{"formula": "K2Mg2SbBi", "sg": "P4mm", "xc": "vdW-DF", "volume [Å³ per atom]": 34}
{"formula": "SmNiSi₃", "sg": "Cmmm", "xc": "r2SCAN", "states at the Fermi level per eV per atom of its element (Sm 5d)": 0.42, "states at the Fermi level per eV per atom of its element (Ni 3d)": 0.25, "states at the Fermi level per eV per atom of its element (Si 3p)": 0.14}
{"formula": "C₁₆H₁₀F₂N₂", "sg": "P2₁/c", "xc": "r2SCAN with spin–orbit coupling", "valence spin splitting [meV]": 0.00, "valence spin splitting coefficient α [eV Å]": 0.00, "conduction spin splitting [meV]": 0.00, "conduction spin splitting coefficient α [eV Å]": 0.00}
{"formula": "BaPdSeO₆", "sg": "P312", "xc": "r2SCAN", "field gradient Vzz (Ba) [×10²¹ V/m²]": -20.3, "field gradient's asymmetry (Ba)": 0.00, "quadrupole coupling size (Ba) [MHz]": 116, "highest NQR line (Ba) [MHz]": 57.8, "field gradient Vzz (Se) [×10²¹ V/m²]": 2.62, "field gradient's asymmetry (Se)": 0.00}
{"formula": "Sr(H2PO2)2", "sg": "C2/c", "xc": "r2SCAN+rVV10", "electrons per atom (filled shells, H 1s)": 1.1, "band centre from the valence band top (filled shells, H 1s) [eV]": -3.74, "electrons per atom (filled shells, P 3p)": 1.9, "band centre from the valence band top (filled shells, P 3p) [eV]": -4.68, "electrons per atom (filled shells, O 2p)": 5.1, "band centre from the valence band top (filled shells, O 2p) [eV]": -2.00}
{"formula": "La₄Zn₇Ge₆", "sg": "C2/m", "xc": "r2SCAN", "plasma frequency [eV]": 2.29, "rms Fermi velocity [×10⁵ m/s]": 3.48, "resistivity times mean free path [×10⁻¹⁶ Ω m²]": 35.4, "lowest plasma frequency [eV]": 1.77, "highest plasma frequency [eV]": 2.67, "resistivity times mean free path along best axis [×10⁻¹⁶ Ω m²]": 27.7}
{"formula": "SrCu₂GeSe₄", "sg": "P3₂21", "case": "at the lattice parameters of SrCu₂GeS₄", "xc": "r2SCAN", "mean distance to the nearest neighbour [Å]": 2.389, "mean distance from the Se site to its 3 nearest neighbours [Å]": 2.319}
{"formula": "BaPd2S3", "sg": "P41212", "xc": "r2SCAN", "remark": "elastically unstable", "density [g/cm³]": 5.17}